DFT results

Crystal	Symmetry	Theory	Remark	Result
MoWTaP₃	Pm	DFT (LDA)	-	cell volume 86.86 Å³; number of formula units Z 1
ZrLi	P4/nmm	DFT-PBEsol	-	volume of the unit cell (Z = 2) 83.60 Å³
NbPd2	Immm	DFT-HSE06	-	unit cell volume 92.69 Å³; number of atoms in the cell 6
ordered TaW₀.₅Mo₀.₅	P4mm	EAM (force field)	-	unit cell volume 67.06 Å³; number of atoms in the cell 4; volume per atom 16.76 Å³
CaSi₃F	P3̄m1	DFT-r2SCAN	-	unit cell volume (10 atoms) 188.5 Å³
Na2SnSe3	Cc	r²SCAN+rVV10	-	unit-cell volume 720.2 Å³; number of formula units Z 4
Sb₃Te₄	R3̄m	r²SCAN+rVV10	-	volume of the unit cell (hexagonal axes) 671.4 Å³; number of formula units Z 3
Si2N2O	Cmc21	PET-OMAD-S (machine-learned potential)	-	cell volume (Z = 4) 239.8 Å³
Nb₂O₅	Pmmn	DFT-PBE	-	unit-cell volume 202.5 Å³; number of formula units Z 2
ZnCu	R3̄m	SevenNet-l3i5 (machine-learned potential)	-	volume of the unit cell (hexagonal axes, 6 atoms) 79.42 Å³
MoLaN₃	Pmc2₁	DFT-PBEsol	doubtful: it relaxed to a cell whose proportions differ from the given one's by over 8%	unit cell volume (Z = 2) 127.7 Å³
Au₂MnLi	Fm3̄m	TM	-	unit cell volume 242.0 Å³; number of atoms in the cell 16
Ti₁₅PdK₁₆S₄₀	P1	r²SCANh	-	cell volume 1839 Å³; number of formula units Z 1
GeSn₃Te₃Se	Amm2	DFT-HSE06	-	cell volume V 486.7 Å³; number of atoms in the cell 16
NbNpCsO₆	Imma	r²SCAN+U	-	unit cell volume (36 atoms) 620.3 Å³
monoclinic GaTlSe₂	-	r²SCAN+rVV10	-	volume of the unit cell (64 atoms) 1773 Å³
Sn₂NbLa₃Sb₃	P6₃/mcm	DFT-r2SCAN	-	cell volume V 502.4 Å³; number of formula units Z 2; volume per atom 27.91 Å³
Cu₄AgCa₂As₃	P4̄m2	DFT-r2SCAN	-	unit cell volume 176.9 Å³; number of formula units Z 1
W₃C	Pnma	DFT-PBEsol	-	cell volume V (16 atoms) 205.4 Å³
Be₂FeB₂	C2/m	DFT-r2SCAN	-	unit cell volume 75.80 Å³; number of atoms in the cell 10
PdBa₃	Imm2	r²SCAN+rVV10	-	unit cell volume 379.8 Å³; number of atoms in the cell 8
GaIrSr₂	R3m	DFT-HSE06	-	conventional cell volume (hexagonal axes) 396.5 Å³; number of atoms in the cell 12
Cs₄IF₃	Pm3̄m	DFT-r2SCAN	-	conventional cell volume (8 atoms) 316.8 Å³; volume per atom 39.60 Å³
Al₂GaN₂P	P2₁	PET-OMAD-S (machine-learned potential)	-	volume of the unit cell (12 atoms) 159.6 Å³; volume per atom 13.30 Å³
NiMg₂Li	Fm3̄m	DFT-r2SCAN	-	volume of the conventional unit cell 251.5 Å³; number of atoms in the cell 16
CuPd₉Sc₂	P4/mmm	DFT-r2SCAN	-	unit cell volume (12 atoms) 182.4 Å³
FeNiLi₂O₄	I4̄m2	DFT-r2SCAN	-	cell volume (Z = 2) 135.2 Å³
CuZn₃O₉P₂	C2/m	DFT-r2SCAN	-	unit cell volume (Z = 4) 663.0 Å³
InSb	Cmcm	SevenNet-0 (machine-learned potential)	doubtful	unit-cell volume (Z = 12) 720.1 Å³
wurtzite BeSe	-	r²SCAN+rVV10	-	unit cell volume (Z = 2) 68.32 Å³
CuLi₅O₄	P1̄	DFT-PBEsol	-	unit cell volume 88.03 Å³; number of formula units Z 1
Cs2K2OAt2	I4/mmm	r²SCAN+rVV10	-	unit cell volume (Z = 2) 569.3 Å³; volume per atom 40.67 Å³